Simulation summary

- ordered Mg0.5Zn0.5Se (space group I-42d): PET-OMAD-S (machine-learned potential) cell volume V (16 atoms) 387.6 Å³
- C2SiTa2W (space group I4mm): MS0 cell volume V (Z = 2) 159.4 Å³